Within r2SCAN, luzonite-type InGa₃N₄ (at T = 600 K) is found to have a phonon thermal conductivity (κph) of 40 W m⁻¹ K⁻¹, a kL (no isotope scattering) of 43 W m⁻¹ K⁻¹, a lattice thermal conductivity κL for 100 nm grains of 20 W m⁻¹ K⁻¹, a lattice component of thermal diffusivity of 13 mm²/s, an isochoric volumetric heat capacity of 3.06 MJ/(m³ K) and a heat-capacity-weighted relative anharmonic linewidth (% of phonon frequency) of 0.59. Within PET-MAD-S 1.6 (machine-learned potential), TiVMo₆ (space group P4/mmm) (remark: without LO-TO splitting) is found to have a top zone-centre optical mode of 275 cm-1. Within r²SCAN+rVV10, SiC₂N₄(110) grown on Ga₂AsP(100) [zincblende (110)] is found to have a work of interfacial separation of 0.59 J m-2, a closest atomic contact across the interface of 2.03 Å and an interface dipole potential of -0.10 eV. Within r2SCAN, YZnIn (space group P63mc) is found to have an Im ε_inter at ħω = 0.5 eV of 3.4, an Im ε_inter at ħω = 0.75 eV of 2.9, an Im ε_inter at ħω = 1 eV of 31, an Im ε_inter at ħω = 1.25 eV of 26, an Im ε_inter at ħω = 1.5 eV of 51 and an Im ε_inter at ħω = 2 eV of 20. Within r2SCAN, Sc2AgSn4 (space group I4/mmm) is found to have a Vzz at the Sc nucleus of 1.37 ×10²¹ V/m², an asymmetry parameter of the electric field gradient at Sc of 0.34, a size of the Sc NMR quadrupolar coupling CQ of 7.28 MHz, a frequency of the uppermost Sc NQR line of 1.54 MHz, a Vzz at the Ag nucleus of 2.09 ×10²¹ V/m² and an asymmetry parameter of the electric field gradient at Ag of 0.00. Within HSE06 + spin-orbit coupling, holes in the valence band of Ca(PF₆)F (space group P1̄) (remark: The holes are so heavy that they may hop rather than move in bands, which the calculation assumes) is found to have a thermopower at 300 K for a doping level of 1e+18 cm⁻³ of 854 μV/K, a thermopower at 300 K for a doping level of 1e+19 cm⁻³ of 655 μV/K, a thermopower at 300 K for a doping level of 1e+20 cm⁻³ of 456 μV/K and a thermopower at 300 K for a doping level of 1e+21 cm⁻³ of 252 μV/K. HoBeSi (space group P6₃/mmc) was studied in r2SCAN, where its average volume per atom equals 17.2 Å^3/atom. NbAs (space group P-6m2) was studied in r2SCAN, where its ρ equals 7.92 g/cm^3, its E_compound − E_competing phases equals 6 meV atom⁻¹, its cohesive energy equals 5.44 eV atom⁻¹ and its DOS(EF) equals 0.18 per eV per atom. In experiments on NbAs (tetragonal, I41md), the density is 7.93 g/cm³.